Q: What does r2SCAN+U give for double perovskite Sr2CoFeO6 [Fm-3m]?
A: The cell volume V is 451.6 Å³ and the number of atoms in the cell is 40.

Q: What does r2SCAN0 give for alpha-indium(I) chloride [P2_13]?
A: The cell volume V (64 atoms) is 1924 Å³.

Task: estimate the r2SCAN+D3(BJ) result for F4 H2 Mg1 [C2/m].
Answer: cell volume V 123.0 Å³, number of atoms in the cell 14 and volume per atom 8.788 Å³

Task: estimate the AM05 result for Mg1 Pb1 S2 [P3m1].
Answer: cell volume V 115.6 Å³, number of atoms in the cell 4 and volume per atom 28.89 Å³

Task: estimate the PET-OMat-S (machine-learned potential) result for Cu4 La2 P3 [I-4m2].
Answer: cell volume V (18 atoms) 321.0 Å³

Q: What does SCAN give for MoW2NbC4 [Pmm2]?
A: The cell volume V (Z = 1) is 84.79 Å³.

Q: What does r2SCAN give for Ag4 Au1 Cu2 In2 [Cm]?
A: The cell volume V (18 atoms) is 305.4 Å³.

Task: estimate the HISS result for Co1 Nb1 [P2/m].
Answer: cell volume V (6 atoms) 82.49 Å³

Q: What does BEEF-vdW give for As4 Se7 Sn1 [P-3m1]?
A: The cell volume V (12 atoms) is 308.6 Å³.

Task: estimate the r2SCAN result for C2 Cr1 [P6/mmm] (remark: not the ground state).
Answer: cell volume V (3 atoms) 24.15 Å³

Q: What does PBEsol give for AgCuGa2Te3Se [Cm]?
A: The cell volume V (Z = 2) is 430.0 Å³.

Task: estimate the r2SCAN result for Ac1 As1 Ba2 O8 Zr3 [P4mm].
Answer: cell volume V (15 atoms) 251.2 Å³

Q: What does PBE give for Co1 Ge1 La1 [P2_13]?
A: The cell volume V (12 atoms) is 251.6 Å³.

Q: What does r2SCAN give for Ti3VMn4 [P4/mmm]?
A: The cell volume V is 101.0 Å³ and the number of atoms in the cell is 8.

Q: What does r2SCAN give for ErGa [Cmcm]?
A: The cell volume V is 183.1 Å³, the number of formula units Z is 4 and the volume per atom is 22.89 Å³.

Q: What does HSE06 give for Al1 As1 Ca1 [I4/mmm]?
A: The cell volume V (Z = 4) is 259.4 Å³.

Task: estimate the PET-OMat-S (machine-learned potential) result for Au1 Br6 Cu1 [R-3].
Answer: cell volume V (hexagonal axes) 685.1 Å³ and number of atoms in the cell 24

Task: estimate the EAM (force field) result for Al3 Cu2 [P-3m1].
Answer: cell volume V (5 atoms) 79.78 Å³

Task: estimate the r2SCAN result for Ag3 Ni2 Ti3 [R-3m].
Answer: cell volume V (hexagonal axes, Z = 3) 364.5 Å³

Q: What does r2SCAN+rVV10 give for NaMnBi [P4/nmm]?
A: The cell volume V (6 atoms) is 154.1 Å³.

Task: estimate the r2SCAN result for Ag2 Al1 Li2 [C2/m].
Answer: cell volume V 156.8 Å³ and number of atoms in the cell 10

Q: What does BEEF-vdW give for N1 Ni3 Pt1 [Pm-3m]?
A: The cell volume V (Z = 1) is 55.91 Å³.

Q: What does PBE give for Al1 Ta1 [Cmmm]?
A: The cell volume V (4 atoms) is 67.32 Å³.

Task: estimate the LDA result for strontium hafnate (SrHfO3) [R-3].
Answer: cell volume V (hexagonal axes) 424.3 Å³ and number of formula units Z 6